Simulation summary

| formula | space group | case | theory | remark | result |
|---|---|---|---|---|---|
| Rb2Pu2O5 | P4/mmm | - | r2SCAN | - | average electron effective mass 5.70 m_0 |
| monoclinic InBiTeS2 | P21/m | substitutional F impurity at the Te site, in the growth that favours it most | r²SCAN+rVV10 with HSE06 band edges | - | ΔHf (EF = E_VBM + Eg/2) 0.33 eV |
| trigonal ordered In0.5Ga0.5P0.5As0.5 | P3m1 | +1.6% biaxial strain in the (10-10) plane | r2SCAN | - | atomic volume 25 Å³/atom |
| cubic ordered AlSb0.125As0.875 | F-43m | missing Al atom, site 16e at 0.13 0.13 0.13 | r²SCAN with HSE06 band edges | further charges may be stable | number of unpaired spins in charge state +3 0.00; number of unpaired spins in charge state +1 0.00; number of unpaired spins in charge state -2 1 |
| monoclinic Ga5Pt2Sc4 | P2/m | - | r2SCAN | - | atomic volume 18 Å³/atom |
| Sc8CoGa2 | C2/m | - | r2SCAN | - | mean net atomic charge of Sc from Bader analysis 1.13 e; mean net atomic charge of Co from Bader analysis -3.57 e; mean net atomic charge of Ga from Bader analysis -2.72 e |
| hexagonal Co3W2Si | P63/mmc | - | r2SCAN | - | W magnetic moment 0.06 Bohr magnetons; Co magnetic moment 0.22 Bohr magnetons |
| orthorhombic SnRh5Sc2 | Pbam | - | r2SCAN | - | optical absorption per unit volume of a small spherical particle in water between 400 and 700 nm 11 μm²/μm³; optical absorption per unit volume of a small spherical particle in water between 700 and 1350 nm 5.4 μm²/μm³ |